Computed values

tetragonal RuCoSi4 (P4/mmm); PET-OMat-S (machine-learned potential); volume of the unit cell 84.43 Å³; number of atoms in the cell 6; volume per atom 14.07 Å³
trigonal RbYS2 (P-3m1); WC; unit cell volume 106.9 Å³; number of atoms in the cell 4
La2Pd (R-3m); SOGGA; conventional cell volume (hexagonal axes, Z = 3) 260.7 Å³; volume per atom 28.97 Å³
monoclinic CuPd2O5 (C2/c); r2SCAN+U; unit cell volume (32 atoms) 341.8 Å³; volume per atom 10.68 Å³
ε-Ag3Sn (Pmmn); PBEsol; unit-cell volume 145.3 Å³; number of atoms in the cell 8
tetragonal Ga5P2As3 (I-4m2); GFN1-xTB (tight binding); unit-cell volume 466.8 Å³; number of formula units Z 2
hexagonal BaRh3B2 (P6/mmm); r2SCAN; unit cell volume 84.60 Å³; number of atoms in the cell 6; volume per atom 14.10 Å³
orthorhombic YAcO3 (Pnma); HSE06; cell volume 317.8 Å³; number of atoms in the cell 20
triclinic CaPd2O2(SeO4) (P-1); r2SCAN; cell volume V (80 atoms) 1080 Å³; volume per atom 13.50 Å³
In3Se3S (R-3m); SevenNet-0 (machine-learned potential); cell volume (hexagonal axes) 1166 Å³; number of formula units Z 6; volume per atom 27.77 Å³
LiBaSb (I41md); HSEsol; unit cell volume 371.9 Å³; number of atoms in the cell 12; volume per atom 30.99 Å³
triclinic PbBi30TcSe40S8 (P1); r2SCAN+rVV10; cell volume V (80 atoms) 2369 Å³
CuAu-ordered InGaP2; PBEsol; conventional cell volume 90.52 Å³; number of formula units Z 1
rhombohedral CaAgZn2 (R3m); WC; unit cell volume (hexagonal axes, Z = 3) 245.9 Å³; volume per atom 20.49 Å³
trigonal ScYGaN3 (P3m1); LDA; volume of the unit cell 67.80 Å³; number of atoms in the cell 6
monoclinic UO2(SeO3) (P21/m); r2SCAN+rVV10; unit cell volume 207.2 Å³; number of atoms in the cell 14; volume per atom 14.80 Å³
hexagonal ZnZrPd2 (P63/mmc); r2SCAN; conventional cell volume (8 atoms) 135.5 Å³
monoclinic Co2Ni5 (C2/c); r2SCAN; conventional cell volume 296.0 Å³; number of formula units Z 4
tetragonal SrCa2Cd (P4mm); BLYP; cell volume V (Z = 1) 151.9 Å³
rhombohedral YInAl2O6 (R3); SevenNet-l3i5+D3(BJ) (machine-learned potential); volume of the conventional unit cell (hexagonal axes, 30 atoms) 331.2 Å³; volume per atom 11.04 Å³
NbRuCuAl (F-43m); PET-OMAD-S (machine-learned potential); conventional cell volume 227.5 Å³; number of formula units Z 4; volume per atom 14.22 Å³
hexagonal LiIBr2 (P63/mmc); HISS; volume of the conventional unit cell 248.9 Å³; number of formula units Z 2
triclinic Cu5AuGe5BO18 (P1); r2SCAN+U; unit cell volume 492.6 Å³; number of atoms in the cell 30; volume per atom 16.42 Å³
orthorhombic LaHfNO2 (Pmma); LAK; cell volume 143.4 Å³; number of formula units Z 2